LaZn (110)/AlP (110) interface by r²SCAN+rVV10 (remark: this method failed a lab check: work of separation) → separation work 2.08 J m-2
Ba₄Sb₂O (001)/NaInSe₂ (101̄4) interface by r²SCAN+rVV10 → separation work 0.492 J m-2, shortest nearest-neighbor distance across the interface 2.91 Å, dipole potential step across the interface -0.510 eV
P41212 Ti5Si4(001) on Fm-3m ZrN(100) by r²SCAN+rVV10 → separation work 2.69 J m-2, shortest nearest-neighbor distance across the interface 2.04 Å, junction contact potential 2.24 eV
Pt (001) on rutile-type SnO₂ (101) by r²SCAN+rVV10 (remark: this method failed a lab check: a work of adhesion's change between two substrates) → ideal work of separation (W_sep) 2.06 J m-2, work of adhesion (limited to the metal's work of cohesion) 2.06 J m-2, contact angle θ 100 degrees
Ni₅Ge₃ (001)/WS₂ (0001) interface by r²SCAN+rVV10 (remark: this method failed a lab check: work of separation) → separation work 0.94 J m-2
InSb (110)/Bi₂OS₂ (001) interface by r²SCAN+rVV10 → separation work 0.28 J m-2, shortest nearest-neighbor distance across the interface 3.48 Å, dipole potential step across the interface -0.10 eV
I4/mmm Bi2O2Se(112) on F-43m BP(111)B by r²SCAN+rVV10 → separation work 1.64 J m-2, shortest nearest-neighbor distance across the interface 1.36 Å
Al (111)/InI (010) interface by r²SCAN+rVV10 (remark: this method failed a lab check: work of separation) → separation work 0.511 J m-2
P-3m1 Ti2O(10-10) on P42/mnm SnO2(101) by r²SCAN+rVV10 (remark: this method failed a lab check: work of separation) → separation work 6.41 J m-2
Pm-3m ZrRu(110) on Fm-3m MnO(100) by r²SCAN+rVV10 (remark: this method failed a lab check: work of separation) → separation work 2.37 J m-2
Pt₂B (101̄0)/Au (100) interface, fit 4 by r²SCAN+rVV10 → separation work 2.73 J m-2, shortest nearest-neighbor distance across the interface 2.27 Å, junction contact potential 0.295 eV
TlBiTe₂ (011̄2)/MgB₄ (001) interface, fit 3 by r²SCAN+rVV10 → separation work 1.33 J m-2, shortest nearest-neighbor distance across the interface 2.39 Å, dipole potential step across the interface 0.431 eV
KN₃ (001)/BaSnO₃ (100) interface by r²SCAN+rVV10 → separation work 0.769 J m-2, shortest nearest-neighbor distance across the interface 2.35 Å, dipole potential step across the interface 1.91 eV
Al₅C₃N (0001)/Ta₃N₅ (110) interface by r²SCAN+rVV10 → separation work 1.81 J m-2, shortest nearest-neighbor distance across the interface 1.88 Å, dipole potential step across the interface -0.986 eV
P63/mmc Ru(0001) on Pbcn W2C(010) by r²SCAN+rVV10 → separation work 5.52 J m-2, shortest nearest-neighbor distance across the interface 2.08 Å, junction contact potential 0.43 eV
AgScSe₂ (101̄0)/cubic PbTiO₃ (100) interface by r²SCAN+rVV10 → separation work 0.86 J m-2, shortest nearest-neighbor distance across the interface 2.15 Å, dipole potential step across the interface 1.63 eV
IrO₂ (110)/FeSi (100) interface by r²SCAN+rVV10 (remark: this method failed a lab check: work of separation) → separation work 3.01 J m-2
Fm-3m CoSi2(110) on I4/mmm TiAl3(112) by r²SCAN+rVV10 → separation work 3.28 J m-2, shortest nearest-neighbor distance across the interface 2.29 Å, junction contact potential 0.81 eV
Hf₃Si₂ (100)/Ni (100) interface by r²SCAN+rVV10 → separation work 4.72 J m-2, shortest nearest-neighbor distance across the interface 2.25 Å, junction contact potential -0.834 eV
ScSe (100)/Co₂MnSi (211) interface, fit 2 by r²SCAN+rVV10 → separation work 2.41 J m-2, shortest nearest-neighbor distance across the interface 2.41 Å, junction contact potential -1.25 eV
ZnTe (110)/Li₃NbO₄ (110) interface by r²SCAN+rVV10 → separation work 0.43 J m-2, shortest nearest-neighbor distance across the interface 2.04 Å, dipole potential step across the interface 1.08 eV
ZrRu (110)/RuSi (110) interface by r²SCAN+rVV10 (remark: this method failed a lab check: work of separation) → separation work 4.51 J m-2
F-43m InAs(110) on Fm-3m GeTe(110) by r²SCAN+rVV10 → separation work 0.763 J m-2, shortest nearest-neighbor distance across the interface 2.76 Å, dipole potential step across the interface -0.161 eV
PdAs₂ (110)/LaLuO₃ (001) interface by r²SCAN+rVV10 (remark: this method failed a lab check: work of separation) → separation work 1.21 J m-2
InGaAs₂ (112) [zincblende (110)]/CaO₂ (001) interface by r²SCAN+rVV10 → separation work 0.611 J m-2, shortest nearest-neighbor distance across the interface 1.70 Å, dipole potential step across the interface -0.240 eV
cubic ZrO₂ (110)/AlGaAs₂ (100) [zincblende (110)] interface by r²SCAN+rVV10 → separation work 1.17 J m-2, shortest nearest-neighbor distance across the interface 1.72 Å, dipole potential step across the interface -1.66 eV
Ta₂GaC (0001)/Au (111) interface by r²SCAN+rVV10 → separation work 4.12 J m-2, shortest nearest-neighbor distance across the interface 2.67 Å, junction contact potential -0.0693 eV
Fm-3m NaCl(100) on P63/mmc BN(0001) by r²SCAN+rVV10 → separation work 0.240 J m-2, shortest nearest-neighbor distance across the interface 3.39 Å, dipole potential step across the interface 0.261 eV
I4/mmm Sr2TiO4(001) on F-43m ZnS(100) by r²SCAN+rVV10 → separation work 1.17 J m-2, shortest nearest-neighbor distance across the interface 1.93 Å, dipole potential step across the interface -2.75 eV
NbGe₂ (101̄1)/Rh (111) interface, fit 2 by r²SCAN+rVV10 → separation work 3.91 J m-2, shortest nearest-neighbor distance across the interface 2.31 Å, junction contact potential -0.709 eV
Fm-3m ErSb(100) on Fm-3m SrS(100), fit 2 by r²SCAN+rVV10 (remark: this method failed a lab check: work of separation) → separation work 0.444 J m-2
RuO₂ (101)/CaAl₄O₇ (100) interface by r²SCAN+rVV10 (remark: this method failed a lab check: work of separation) → separation work 1.18 J m-2